formula; space group; theory; conventional cell volume (Z = 4) [Å³]
K2SbAs2; C2/m, No. 12; DFT-PBE; 741.4